DFT results

| Crystal | Space group | System | Functional | Onset of strong absorption (10 per μm) [eV] | Reflectance at 589 nm [%] | Refractive index at 589 nm | Extinction coefficient at 589 nm | Refractive index at 193 nm | Extinction coefficient at 193 nm | measured |
|---|---|---|---|---|---|---|---|---|---|---|
| rhombohedral Ba2BiSbO6 | R-3 | +0.5% biaxial strain in the (0001) plane | GW (G₀W₀@HSE06) | 4.511 | 13.11 | 2.135 | 0.000 | 2.321 | 1.053 | - |
| monoclinic Si3GeC6 | Cm | -2.4% uniaxial strain along [100] | DFT-PBEsol | 3.342 | 26.30 | 3.105 | 0.030 | 3.589 | 2.043 | - |
| monoclinic Bi2InO4F | C2/m | +0.8% biaxial strain in the (001) plane | DFT-HSE06 | 4.379 | 15.76 | 2.317 | 0.000 | 2.380 | 1.428 | - |
| MgZnCdS2Se | Cc | - | mTASK | 4.946 | 12.11 | 2.067 | 0.000 | 2.485 | 0.966 | - |
| KBaSb | P4/nmm | - | DFT-r2SCAN | 2.146 | 29.78 | 3.347 | 0.412 | 0.928 | 1.227 | - |
| Sn3P4 | P-43m | - | DFT-HSE06 | 2.266 | 35.01 | 3.869 | 0.324 | 1.575 | 2.708 | - |
| rhombohedral SbN9 | R-3 | at 1 GPa | HSE06+D3 | 4.767 | 12.62 | 2.102 | 0.000 | 1.825 | 1.153 | - |
| tetragonal Mg2Hg3S5 | I-4m2 | - | DFT-PBEsol | 2.189 | 25.09 | 2.944 | 0.407 | 2.305 | 1.874 | - |
| monoclinic CsRbLiSb | P21/m | - | revTPSS | 1.855 | 36.15 | 3.674 | 1.081 | 1.024 | 0.791 | - |
| Ca4HfPtO8 | P2/m | - | mBJ | 4.208 | 11.83 | 2.048 | 0.000 | 1.839 | 0.534 | - |
| orthorhombic carbon disulphide | Cmce | -2.4% biaxial strain in the (001) plane, other dimensions held | CAM-B3LYP | 7.075 | 9.268 | 1.875 | 0.000 | 2.552 | 0.000 | - |
| tetragonal germanium(IV) sulfide | P42/nmc | - | HSE06+D3(BJ) | 4.387 | 18.57 | 2.515 | 0.000 | 3.133 | 2.134 | GeS2 (amorphous): refractive index 2.1635 (at 532 nm) |
| orthorhombic AlGaS2Te | Imm2 | 1 + 1 superlattice | TASK | 3.674 | 15.96 | 2.330 | 0.000 | 2.612 | 1.297 | - |
| rhombohedral HfOI2 | R3m | at 1.5 GPa | TASK | 3.483 | 21.10 | 2.685 | 0.180 | 2.163 | 1.359 | - |